Computed values

crystal  space group  case  method  remark  result  observed
KAgFe2Te4  P2  -  r²SCAN+rVV10  -  decomposition energy ΔEd (compound minus competing phases) 42 meV atom⁻¹  -
sphalerite-type cadmium telluride  -  under biaxial strain of -1% in the (110) plane  GGA-PBEsol  -  bulk elastic modulus 44 GPa  unstrained CdTe (cubic ZnS type, F-43m): bulk modulus 42 GPa (mean cation polyhedral modulus, equals crystal's by symmetry)
monoclinic V6C5  C2/m  -  r²SCAN  -  RMS Fermi velocity vF,rms 2.54 10⁵ m/s  -
In2GaN3  P-3m1  +2% biaxial strain in the (0001) plane  GFN1-xTB (tight binding)  without LO-TO splitting  maximum zone-center phonon frequency (no LO-TO splitting) 349 cm-1  -
trigonal ordered Sn0.25Si0.75  #156  (0001) biaxial strain, ε∥ = -2.4%, ε⊥ = 0  RPBE  -  strain energy per atom 15.14 meV atom⁻¹; direction-averaged in-plane stress σip (positive for tension) -4.351 GPa  -
trigonal SrSn2Si2 (strontium tin silicide)  #164  at the lattice parameters of SrAl2Si2  GGA-PBEsol  -  DOS within ~0.2 eV of EF 0.412 states/eV per atom; isotropically averaged Drude plasma energy 4.962 eV; unscreened plasma energy in the basal plane 4.694 eV; ωp ∥ c 5.458 eV; (ρλ)_avg over directions 16.05 10⁻¹⁶ Ω m²; ab-plane ρ × λ 18.85 10⁻¹⁶ Ω m²  -
GaP-based alloy (GaAs fraction: 33%, dopant: Be, doping level: 10^17.5/cm³, growth temp.: 900 °C, anion share: 0.4)  -  -  Ours   (r²SCAN)  -  log₁₀(p/cm⁻³) 17.45; log₁₀ solid solubility (cm⁻³) 20.28; supersaturation Δμ -1.19 eV  -
cubic intermetallic CaLa3  #221  -  r²SCAN+D4  -  computed band gap Eg 0.00 eV  -
monoclinic VBr3 (vanadium(III) bromide)  #12  u: 5.4, double counting: following, kelvin: 600  PBEsol+DMFT at 600 K with U = 5.4 eV, paramagnetic  -  computed paramagnetic-phase band gap from dynamical mean-field theory 0.4 eV; maximum single-axis long-lived local moment of the paramagnetic phase from DMFT 2.1 μ_B; largest instantaneous local magnetic moment along one axis from DMFT 2.32 μ_B  -
rhombohedral ordered In0.5Al0.5P0.5As0.5  #160  (11-20) face, slab thickness = 6.2 Å  GGA-PBE  -  computed direct band gap 0.542 eV  -
fluorite-type PtGa2  #225  -  r²SCAN  -  bulk elastic modulus 135 GPa  -
hexagonal TaV2N3 (tantalum vanadium nitride)  #187  -  GGA-PBEsol  without LO-TO splitting  maximum zone-center phonon frequency (no LO-TO splitting) 662 cm-1  -
tetragonal H1 Mn1 Si1 Zr1  #129  spin-unpolarized  GGA-PBE  -  mass density 6.03 g/cm^3; E_coh per atom 4.75 eV atom⁻¹; total density of states (TDOS) at EF 1.31 per eV per atom  -
tetragonal LiLuO2 (lithium lutetium oxide)  #141  -  r²SCAN  -  volume per atom 11.9 Å3/atom  -
orthorhombic Cs3Mn2Fe4As6 (cesium manganese iron arsenide)  #71  -  GGA-PBE  -  maximum magnetic moment on an individual atom 3.01 μ_B; volume magnetization μ0M 0.00 T; absolute DOS spin polarization at EF 0.0 %; ferromagnetic stabilization energy relative to the lowest competing magnetic order -58 meV per magnetic atom  -
Ge, doped with 10^18.8 cm⁻³ Ga, grown at 900 °C with 10^−2.5 bar of hydrogen  -  -  Ours   (r²SCAN)  in holes, at the solubility limit  log10 doping limit (cm⁻³) 20.94  -